DFT results

BiInS3 (Pnma), In vacancy, in the growth that favours it most by r²SCAN+rVV10 with HSE06 band edges (remark: further charges may be stable) => midgap formation energy 1.72 eV
Ba2Ga (#139) by r²SCAN+rVV10 => wavelength of the reflectance dip 680 nm, reflectance at the dip minimum 52 %